Calculated properties

formula	symmetry	case	theory	calculated band gap E_g [eV]
Mg2Cd3S4Se	R3m, rhombohedral	-	r2SCAN+SOC	1.55
Sr2H4SeS3	Cm, monoclinic	-2% uniaxial strain along [001]	optB86b-vdW	3.15